Calculated properties

When orthorhombic zinc rhodium oxide (ZnRh$_3$O$_6$) in #65 is calculated with r2SCAN, the reflectance (450 nm) is 34 %, the reflectance (550 nm) is 24 %, the reflectance (633 nm) is 21 % and the reflectance (650 nm) is 24 %.
We ran r2SCAN on tetragonal PdZnAl intermetallic in #107 and found that its states at the Fermi level per eV per atom of its element (Pd 4d) is 0.13, its states at the Fermi level per eV per atom of its element (Zn 3d) is 0.009 and its states at the Fermi level per eV per atom of its element (Al 3p) is 0.31.
We ran r2SCAN on orthorhombic BaZnOSe in #63 and found that its theoretical least direct gap slope with log volume is -2.83 eV and its hydrostatic bulk modulus is 58.3 GPa.
We ran r2SCAN on LaPd6Pt6 in Immm and found that its nearest neighbours (Pd–Pt) is 2.65 Å, its nearest neighbours (Pt–Pt) is 2.65 Å, its nearest neighbours (Pd–Pd) is 2.76 Å and its nearest neighbours (La–Pd) is 3.14 Å.
When the (001) surface of monoclinic hafnium indium gallium nitride (Hf$_3$InGaN$_2$) in #10 is calculated with r2SCAN (remark: on (001), O next to Ga and In, H to Ga), the energy of H2O's fragments side by side in r2SCAN is -0.61 eV.
When NaTl2US4 in P2/m, no. 10 is calculated with r²SCAN+rVV10, the largest spin moment within a sphere is 1.20 μB.
We ran optB88-vdW on Ta2Al3In in Fmmm and found that its lowest optical phonon at the zone centre (negative if imaginary) is 31.81 cm⁻¹.
We ran r2SCAN on orthorhombic hafnium titanium boride (HfTi$_2$B$_4$) in #71 and found that its formation energy is -1.0 eV per atom.
We ran r²SCAN+rVV10 on FeNb2VSe10 in Pm and found that its magnetic moment is 0.0 μB per atom.
We ran r2SCAN on cubic strontium calcium telluride (SrCa$_3$Te$_4$) in #221 and found that its magnetic moment is 0.0 μB per atom.
When the neutral Al vacancy (VAl) (site 2 of 5) in trigonal WMoAl$_{10}$ intermetallic in #149 (periodic cell with 36 atoms) is calculated with BEEF-vdW (remark: doubtful: the average over energy may be far from the value at the Fermi level itself, and can even change the other way), the density of states within about 0.4 eV of the Fermi level is 0.324 states/eV per atom.
We ran HSE06 on monoclinic thallium mercury oxide (Tl$_8$HgO$_4$) in #12 and found that its theoretical least direct gap is 0.76 eV and its theoretical band gap with spin-orbit coupling is 0.00 eV.
When Sn substituting for vanadium (Sn$_{V}$) in monoclinic calcium vanadium oxide (CaV$_2$O$_6$) in #12 (on 1 of 6 sublattice sites) is calculated with HSE06, the theoretical gap between filled and empty levels is 2.704 eV, the net spin moment of the cell is 1 μB and the largest spin moment on one atom is 0.866 μB.
When stannite-type Cu$_2$FeSnSe$_4$ (at 300 kelvin) is calculated with r2SCAN, the frequency below which heat is carried in 100 nm grains (50%) is 45 cm-1 and the frequency below which heat is carried in 100 nm grains (90%) is 94 cm-1.
When monoclinic CsFeBP$_2$O$_8$(OH) in #14 is calculated with r²SCAN+U, the hole mass (at 7° from [101]) is 5.6 m_e, the hole mass (along b) is 11 m_e and the hole mass (at 9° from [10−1]) is 34 m_e.
When ScW2Al4 in I4/mmm is calculated with r2SCAN, the volume is 16 Å³ per atom.